Calculated properties

r2SCAN run on La3ScS in Pm-3m finished: unit cell volume = 173.7 Å³, number of atoms in the cell = 5, volume per atom = 34.75 Å³